Computed values

Formula	Space group	System	Theory	Remark	Result
TlV3S5	C2/m	-	DFT-r2SCAN	-	Tl 6s partial density of states at the Fermi level per eV per Tl atom 0.003; Tl 6p partial density of states at the Fermi level per eV per Tl atom 0.010; V 3d partial density of states at the Fermi level per eV per V atom 0.34; S 3p partial density of states at the Fermi level per eV per S atom 0.066
SiH	P-3m1	-	r²SCAN+rVV10	-	vertical distance between the top and bottom atoms of a layer 3.71 Å; monolayer strain on release from the crystal -0.2 %; interlayer spacing in the crystal 4.99 Å; shortest interlayer contact 2.58 Å
Ti2Ga on Ge (110)	-	-	r²SCAN with HSE06 band edges	this method failed its lab check	Schottky barrier height for electrons 0.48 eV; Schottky barrier height for holes 0.17 eV
RbAuBr4	P21/c	(001) surface, 4.4 Å film	sX-LDA	-	calculated band-gap energy 2.01 eV
YInS2	R3m	-	DFT-PBEsol	-	calculated direct band gap 1.628 eV
Ca2MgIn6	P-3m1	-	DFT-r2SCAN	metallic, and in good metals electrons carry most of the heat	ratio of bulk to shear moduli (K/G) 3.04; longitudinal elastic wave velocity (vl) 3.37 km s⁻¹; transverse sound velocity 1.61 km s⁻¹; average speed of sound 1.81 km s⁻¹; characteristic Debye temperature Θ 181 K; κ_min 0.41 W/(m K)
quadruple perovskite TmCu3Mn4O12	-	-	r²SCAN+U	-	average partial charge on thulium by Bader partitioning 2.24 e; average partial charge on copper by Bader partitioning 1.21 e; average partial charge on manganese by Bader partitioning 1.98 e; average partial charge on oxygen by Bader partitioning -1.15 e
Sr2PbGe2	Cmmm	-	DFT-r2SCAN	-	Vzz(Ge) -8.41 ×10²¹ V/m²; η of the EFG at Ge 0.14; magnitude of the Ge quadrupole coupling constant 39.9 MHz; highest nuclear quadrupole resonance frequency of germanium 6.64 MHz
Cs3Ba2NpO6	C2/m	-	DFT-r2SCAN	-	magnetisation μ0M 0.089 T
Na2TbHoS4	P2/m	-	DFT-HSE06	4f levels left out	calculated band-gap energy 3.19 eV
Sc2MgRh4Al	P4/mmm	-	DFT-r2SCAN	-	stiffness coefficient c11 259 GPa; stiffness coefficient c12 114 GPa; stiffness coefficient c13 103 GPa; stiffness coefficient c33 264 GPa; stiffness coefficient c44 73.3 GPa; stiffness coefficient c66 83.5 GPa
Zr5HgIn4	P4/mmm	-	DFT-r2SCAN	-	CIELAB lightness L* 73; a* 2; CIELAB b* (+ yellow, − blue) 0.00; C* (CIELAB color) 2
rock-salt SrTe	Fm-3m	F on Te's site, in the growth that favours it most	r²SCAN+rVV10 with HSE06 band edges	further charges may be stable	defect formation energy E^f for a mid-gap Fermi level 0.43 eV
MgRhAu	Cm	-	DFT-r2SCAN	-	compression modulus 142 GPa
BaSr2ThSe7	Imm2	-	r²SCAN+rVV10	-	closest Se–Se contact distance 2.38 Å; NN Th–Se separation 2.91 Å; NN Sr–Se separation 3.23 Å; NN Ba–Se separation 3.24 Å
BiN2F5	Immm	-	r²SCAN+rVV10	-	mean phonon frequency ⟨ω⟩ for Bi atoms 146 cm-1; mean phonon frequency ⟨ω⟩ for N atoms 486 cm-1; mean phonon frequency ⟨ω⟩ for F atoms 275 cm-1